First-principles data

| formula | space group | functional | result |
|---|---|---|---|
| Mg3Nb2O8 | Cmce | r²SCAN | O a-axis RMS displacement at 298 K 0.082 Å; rms displacement of O along the b axis at 298 K 0.084 Å; rms displacement of O along c at 298 K 0.081 Å |
| trigonal SrVTeO6 | P-31c | r²SCAN | rms displacement of O along c at 298 K 0.097 Å; rms vibrational amplitude of oxygen in a direction perpendicular to c at 298 K 0.093 Å |
| CaNiPt3O8 | R-3m | r²SCAN+U | rms displacement of Ca along c at 298 K 0.098 Å; rms vibrational amplitude of calcium in a direction perpendicular to c at 298 K 0.099 Å; rms displacement of Ni along c at 298 K 0.112 Å; rms vibrational amplitude of nickel in a direction perpendicular to c at 298 K 0.063 Å; rms displacement of Pt along c at 298 K 0.101 Å; rms vibrational amplitude of platinum in a direction perpendicular to c at 298 K 0.051 Å |
| monoclinic AgCr3O8 | C2/m | r²SCAN+U | O a-axis RMS displacement at 298 K 0.109 Å; rms displacement of O along the b axis at 298 K 0.110 Å; rms displacement of O along c at 298 K 0.111 Å |
| orthorhombic Bi3InS6 | Cmc21 | r²SCAN+rVV10 | Bi a-axis RMS displacement at 298 K 0.154 Å; rms displacement of Bi along the b axis at 298 K 0.148 Å; rms displacement of Bi along c at 298 K 0.125 Å; In a-axis RMS displacement at 298 K 0.139 Å; rms displacement of In along the b axis at 298 K 0.121 Å; rms displacement of In along c at 298 K 0.094 Å |
| monoclinic Ca2VN3 | C2/c | r²SCAN | N a-axis RMS displacement at 298 K 0.100 Å; rms displacement of N along the b axis at 298 K 0.089 Å; rms displacement of N along c at 298 K 0.084 Å |
| tetragonal Ca2CuO2Br2 | I4/mmm | r²SCAN+rVV10 | rms displacement of Ca along c at 298 K 0.111 Å; rms vibrational amplitude of calcium in a direction perpendicular to c at 298 K 0.087 Å; rms displacement of Cu along c at 298 K 0.106 Å; rms vibrational amplitude of copper in a direction perpendicular to c at 298 K 0.060 Å; rms displacement of O along c at 298 K 0.123 Å; rms vibrational amplitude of oxygen in a direction perpendicular to c at 298 K 0.081 Å |
| krausite (KFe(SO4)2·H2O) | - | r²SCAN+U | H a-axis RMS displacement at 298 K 0.246 Å; rms displacement of H along the b axis at 298 K 0.261 Å; rms displacement of H along c at 298 K 0.196 Å; S a-axis RMS displacement at 298 K 0.099 Å; rms displacement of S along the b axis at 298 K 0.084 Å; rms displacement of S along c at 298 K 0.114 Å |
| laurionite-type Pb(OH)I | - | r²SCAN | Pb a-axis RMS displacement at 298 K 0.159 Å; rms displacement of Pb along the b axis at 298 K 0.140 Å; rms displacement of Pb along c at 298 K 0.174 Å; O a-axis RMS displacement at 298 K 0.139 Å; rms displacement of O along the b axis at 298 K 0.123 Å; rms displacement of O along c at 298 K 0.154 Å |
| Ag2MgGeS4 | I-4 | r²SCAN | rms displacement of Ag along c at 298 K 0.183 Å; rms vibrational amplitude of silver in a direction perpendicular to c at 298 K 0.178 Å; rms displacement of Mg along c at 298 K 0.125 Å; rms vibrational amplitude of magnesium in a direction perpendicular to c at 298 K 0.128 Å; rms displacement of Ge along c at 298 K 0.104 Å; rms vibrational amplitude of germanium in a direction perpendicular to c at 298 K 0.103 Å |
| LaAgSe2 | P21/c | r²SCAN+rVV10 | Se a-axis RMS displacement at 298 K 0.107 Å; rms displacement of Se along the b axis at 298 K 0.099 Å; rms displacement of Se along c at 298 K 0.098 Å |
| monoclinic RhNbO4 | P2/c | r²SCAN | Rh a-axis RMS displacement at 298 K 0.056 Å; rms displacement of Rh along the b axis at 298 K 0.054 Å; rms displacement of Rh along c at 298 K 0.051 Å; Nb a-axis RMS displacement at 298 K 0.066 Å; rms displacement of Nb along the b axis at 298 K 0.064 Å; rms displacement of Nb along c at 298 K 0.059 Å |